First-principles data

| Compound | Symmetry | Functional | Conventional cell volume (4 atoms) [Å³] | Volume per atom [Å³] |
|---|---|---|---|---|
| niobium monocarbide | P63/mmc | PET-OMAD-S (machine-learned potential) | 45.67 | 11.42 |